compound	symmetry	theory	remark	result
Cu(111) (Fm3̄m) on top of GaPO₄(0001) (P3₁21)	-	r2SCAN+rVV10 with HSE06 band edges	this method failed a lab check: a barrier's change between two metals on one substrate	Schottky barrier Φn 2.52 eV; Schottky barrier Φp 4.19 eV
Sr₂BiMgO₆	P2₁/c, no. 14	HSE06 hybrid DFT	-	magnitude of the largest O magnetic moment within atomic spheres 0.25 μB
Nb₂InC	R3̄m, no. 166	r2SCAN meta-GGA	-	reflection dip wavelength λ_dip 520 nm; dip reflectance 47 %
MgB4	Pnma	SCAN	-	computed max. energy gap near EF 0.417 eV; computed energy separation between the highest filled and lowest empty states 0.417 eV
ordered Ba₀.₅Ca₀.₅Si	Pmc2₁, no. 26	r2SCAN meta-GGA	-	average atomic basin volume of barium from Bader analysis 29.4 Å3; average atomic basin volume of calcium from Bader analysis 16.8 Å3; average atomic basin volume of silicon from Bader analysis 33.0 Å3
Mg2Hg2Zn3CuS8	Pm	PET-OMAD-S (machine-learned potential)	-	G_VRH 20.93 GPa; aggregate Young's modulus Y (VRH) 56.70 GPa; νH 0.355; polycrystalline P-wave velocity 4.424 km/s; transverse elastic wave velocity in the polycrystal 2.099 km/s; ΘD (elastic) 254.4 K
ordered Na₀.₅Li₀.₅TaS₂	P3̄m1, no. 164	RPA@r2SCAN	-	ΔHf -1.49 eV/atom
C₂₈H₃₂N₂O₄S₄	P1̄, no. 2	r2SCAN+rVV10	-	energy separation between the two highest valence bands 0.03 eV
NpPuI₆	C2/c, no. 15	r2SCAN+rVV10	-	net magnetization 0.29 T
YAl₂InO₆	R3̄, no. 148	r2SCAN meta-GGA	doubtful	harmonic average of the effective mass of holes over crystal directions 4.418 m_e
NaRa₄B₃N₆	Im3̄m, no. 229	r2SCAN meta-GGA	-	formation energy relative to the convex hull 0.0 meV per atom; cohesion energy 4.93 eV/atom; crystal density 6.49 g cm⁻³; SOC-corrected formation energy -1.060 eV/atom
Zr2Ga2Al	C2/m	r2SCAN meta-GGA	-	imaginary dielectric function ε2 (interband only) at 0.5 eV 52; imaginary dielectric function ε2 (interband only) at 0.75 eV 32; imaginary dielectric function ε2 (interband only) at 1 eV 25; imaginary dielectric function ε2 (interband only) at 1.25 eV 23; imaginary dielectric function ε2 (interband only) at 1.5 eV 24; imaginary dielectric function ε2 (interband only) at 2 eV 20